Calculated properties

- Si: the Si(001) surface with 1 Cl, 1 Ge and 3 H added, structure 33896d: r2SCAN energy difference ΔE with respect to the starting configuration -0.66 eV